Computed values

r2SCAN + spin-orbit coupling predicts that holes in rhombohedral SrLaAsTe (R3m, #160) (remark: The undoped crystal's own electrons and holes change the coefficient by 10 μV/K or more up to 10¹⁸ per cm³ at 900 K, and the second set's often at heavier doping and lower temperature too. Those values hang on the gap, and on giving electrons and holes the same relaxation time. r2SCAN usually makes a gap too narrow. HSE06 gives these bands a gap of 1.12 eV) has a thermoelectric power at 600 K and a carrier density of 1e+18 cm⁻³ of 551 uV/K, a thermoelectric power at 600 K and a carrier density of 1e+19 cm⁻³ of 356 uV/K, a thermoelectric power at 600 K and a carrier density of 1e+20 cm⁻³ of 183 uV/K and a thermoelectric power at 600 K and a carrier density of 1e+21 cm⁻³ of 79 uV/K.

HSE06 + spin-orbit coupling gives electrons in cubic Li<sub>4</sub>(BH<sub>4</sub>)(NH<sub>2</sub>)<sub>3</sub> (I2<sub>1</sub>3, #199) a thermoelectric power at 600 K and a carrier density of 1e+18 cm⁻³ of -524 uV/K, a thermoelectric power at 600 K and a carrier density of 1e+19 cm⁻³ of -327 uV/K, a thermoelectric power at 600 K and a carrier density of 1e+20 cm⁻³ of -147 uV/K and a thermoelectric power at 600 K and a carrier density of 1e+21 cm⁻³ of -27 uV/K.

HSE06 + spin-orbit coupling predicts that holes in cubic Cs<sub>3</sub>Bi (Fm-3m, #225) has a thermoelectric power at 600 K and a carrier density of 1e+18 cm⁻³ of 523 uV/K, a thermoelectric power at 600 K and a carrier density of 1e+19 cm⁻³ of 438 uV/K, a thermoelectric power at 600 K and a carrier density of 1e+20 cm⁻³ of 247 uV/K and a thermoelectric power at 600 K and a carrier density of 1e+21 cm⁻³ of 88 uV/K.

r2SCAN + spin-orbit coupling gives holes in tetragonal Ba<sub>2</sub>CaSi<sub>4</sub>B<sub>2</sub>O<sub>14</sub> (I-42m, #121) (remark: The holes are so heavy that they may hop rather than move in bands, which the calculation assumes) a thermoelectric power at 600 K and a carrier density of 1e+18 cm⁻³ of 855 uV/K, a thermoelectric power at 600 K and a carrier density of 1e+19 cm⁻³ of 656 uV/K, a thermoelectric power at 600 K and a carrier density of 1e+20 cm⁻³ of 458 uV/K and a thermoelectric power at 600 K and a carrier density of 1e+21 cm⁻³ of 260 uV/K.